crystal & case & functional & optical absorption of the free-standing film at λ = 589 nm [%] & optical absorption of the free-standing film at λ = 193 nm [%] \\
\hline
Sn2SeTe & sheet & hybrid DFT (HSE06) & 27.23 & 8.558 \\